With DFT-HSE06, we obtain for tetragonal Cr2PaTiO8 in I-4m2, tetragonal a calculated least direct gap of 2.52 eV and a calculated band gap with spin-orbit coupling of 2.23 eV. Calculations on AlAs/AlAs0.3125P0.6875 on GaAs(001) with HSE06 + SOC yield an electron barrier from the first layer into the second of -0.313 eV, a hole barrier from the first layer into the second of 0.223 eV, a calculated first layer's gap of 1.971 eV and a calculated second layer's gap of 1.880 eV.